First-principles data

Crystal, Functional, Remark, Static dielectric constant ε0
LaZrHfTiOx glass (La:Zr:Hf:Ti = 50:21:18:11), r2SCAN meta-GGA, a learned potential made the glass, 23.1
"As–Te–Se glass (30 at.% As, 11 at.% Te and 59 at.% Se)", r2SCAN meta-GGA, a learned potential made the glass, 13.315
zirconium niobium oxide glass (Nb/(Zr+Nb) = 0.21), r2SCAN meta-GGA, a learned potential made the glass, 24.056
amorphous Sn50Ga40Mg10 oxide, r2SCAN meta-GGA, a learned potential made the glass, 13.373